Computed values

Formula	Symmetry	System	Theory	Remark	Result
Y3MgPt4Sb4 (yttrium magnesium platinum antimonide)	P-43m, no. 215	-	PET-OMAD-S (machine-learned potential)	-	cell volume per atom 22.6 Å3/atom
Ba4Ir2O9	P-3m1	at 300 K	DFT (r2SCAN)	metallic, and in good metals electrons carry most of the heat; the lattice part leaves out scattering by electrons, so may be too high	lattice contribution to the thermal conductivity 2.0 W/(m K); lattice thermal conductivity κl in the absence of isotopic disorder 2.0 W/(m K); κL at 100 nm grain size 1.6 W/(m K); phonon thermal diffusivity 0.90 mm²/s; isochoric heat capacity per unit volume 2.19 MJ/(m³ K); mode-heat-capacity-weighted average anharmonic linewidth as a percentage of frequency 3.4
Y2Mo4O15 (yttrium molybdenum oxide)	P2_1/c, no. 14	N on the O site, Wyckoff position 4e at (0.26, 0.64, 0.38)	r2SCAN with HSE06 band edges	further charges may be stable	N_unpaired (q = +2) 1; N_unpaired (q = 0) 1; N_unpaired (q = -1) 0.00
Ru-Rh-Al compound Ru2RhAl3	P4/mmm, no. 123	Au on the Rh site, 1 in every 4 substituted	hybrid DFT (HSE06)	-	average DOS within approximately ±0.4 eV of the Fermi level 0.314 states/eV per atom
rhodium(III) phosphate	Imma, no. 74	free carriers (electrons)	r2SCAN + spin-orbit coupling	-	600 K Seebeck coefficient when doped to 1e+18 carriers per cubic centimeter -729 μV/K; 600 K Seebeck coefficient when doped to 1e+19 carriers per cubic centimeter -531 μV/K; 600 K Seebeck coefficient when doped to 1e+20 carriers per cubic centimeter -332 μV/K; 600 K Seebeck coefficient when doped to 1e+21 carriers per cubic centimeter -133 μV/K
chalcopyrite-type zinc tin diphosphide	-	-	DFT (r2SCAN)	without LO-TO splitting	highest-frequency Γ mode without LO–TO splitting 356 cm-1
Mg-In compound MgIn4	C2, no. 5	-	DFT (r2SCAN)	-	nearest-neighbour spacing d(In–In) 3.02 Å; minimum magnesium–indium bond distance d_min 3.02 Å
zirconium sulfocarbide MAX phase	-	-	DFT (r2SCAN)	-	superconducting critical temperature Tc at μ* = 0.10 0.00 K; superconducting critical temperature Tc at μ* = 0.16 0.00 K